trigonal Tl12Ru12O41 in P3m1, no. 156
functional: r2SCAN
unit cell volume: 803.4 Å³
number of formula units Z: 1

orthorhombic Mo4Pt3Ag in Cmm2, no. 35
functional: PBEsol
unit cell volume: 240.9 Å³
number of atoms in the cell: 16

monoclinic Hf3Ta2N5 in C2/m, no. 12
functional: PET-OMAD-S (machine-learned potential)
unit-cell volume (Z = 2): 219.5 Å³

orthorhombic TiCoCuAl in Pmmm, no. 47
functional: PBEsol
volume of the conventional unit cell: 50.66 Å³
number of formula units Z: 1
volume per atom: 12.67 Å³

orthorhombic YBC in Cmcm, no. 63
functional: r2SCAN+rVV10
unit cell volume (12 atoms): 154.9 Å³

hexagonal MoMnGaC in P63mc, no. 186
functional: r2SCAN
unit cell volume: 98.32 Å³
number of formula units Z: 2

monoclinic LiCo2O4 in P2/m, no. 10
functional: r2SCAN
volume of the conventional unit cell: 64.12 Å³
number of formula units Z: 1

hexagonal AlN in P63/mmc, no. 194
functional: LDA
volume of the unit cell (4 atoms): 33.14 Å³

L12 LaPb3 in Pm-3m, no. 221
functional: PET-OMAD-S (machine-learned potential)
unit cell volume (4 atoms): 118.0 Å³

BAl2N3 in Cc
functional: PET-OMat-S (machine-learned potential)
cell volume V (Z = 4): 214.7 Å³
volume per atom: 8.948 Å³

YZrNi4Al2 in P-6m2
functional: HSE06
conventional cell volume: 122.9 Å³
number of atoms in the cell: 8
volume per atom: 15.36 Å³

monoclinic CdSnGeZnO4 in Pm, no. 6
functional: MACE-MPA-0 (machine-learned potential)
conventional cell volume: 129.7 Å³
number of atoms in the cell: 8